When orthorhombic Pt₃Si₂ (Cmcm, no. 63) is calculated with r2SCAN, the G is 65 GPa and the E is 178 GPa. When SrLaZn10 (Pmmm) is calculated with r2SCAN, the G is 40.2 GPa, the E is 102 GPa, the Poisson ratio (ν) is 0.27, the calculated density is 6.76 g/cm3, the bulk modulus −V(∂P/∂V) is 71.8 GPa and the universal elastic anisotropy index is 0.56.